Computed values

According to revPBE+D3, UO (Fm-3m) has a unit cell volume (8 atoms) of 111.7 Å³.
At the SevenNet-l3i5 (machine-learned potential) level, MnPt<sub>2</sub>Co<sub>9</sub> (P-3m1) shows a unit cell volume of 139.6 Å³, a number of atoms in the cell of 12 and a volume per atom of 11.63 Å³.
According to MACE-MPA-0 (machine-learned potential), In<sub>2</sub>ScN<sub>3</sub> (Cmc2<sub>1</sub>) has a unit cell volume (Z = 4) of 373.8 Å³ and a volume per atom of 15.57 Å³.
According to SevenNet-l3i5 (machine-learned potential), CdZnSc<sub>4</sub>O<sub>8</sub> (F-43m) has a unit cell volume of 719.0 Å³, a number of formula units Z of 4 and a volume per atom of 12.84 Å³.
At the DFT (r2SCAN) level, YNiO3 (Pnma) shows a unit cell volume of 210.0 Å³ and a number of atoms in the cell of 20.
According to MACE-MPA-0+D3(BJ) (machine-learned potential), SrTe<sub>2</sub>O<sub>6</sub> (R3) has a unit cell volume (hexagonal axes) of 408.3 Å³ and a number of atoms in the cell of 27.
At the DFT (r2SCAN) level, Fe<sub>3</sub>Zn<sub>4</sub> (I4/mmm) shows a unit cell volume of 180.6 Å³, a number of formula units Z of 2 and a volume per atom of 12.90 Å³.
According to BEEF-vdW, Rh<sub>3</sub>NiAl<sub>4</sub> (P4/mmm) has a unit cell volume (Z = 1) of 106.4 Å³.
According to DFT (r2SCAN), Cs<sub>2</sub>RbAg<sub>3</sub>Bi<sub>2</sub> (R-3m) has a unit cell volume (hexagonal axes, 24 atoms) of 918.0 Å³.
At the DFT (r2SCAN) level, AgMoO<sub>2</sub>(AsO<sub>4</sub>) (P2<sub>1</sub>2<sub>1</sub>2<sub>1</sub>) shows a unit cell volume of 492.8 Å³ and a number of atoms in the cell of 36.
According to DFT (r2SCAN), Hf<sub>4</sub>Co (I4/m) has a unit cell volume of 197.8 Å³ and a number of atoms in the cell of 10.
At the r2SCAN+rVV10 level, NiPdO<sub>4</sub> (P2<sub>1</sub>/c) shows a unit cell volume of 235.9 Å³ and a number of formula units Z of 4.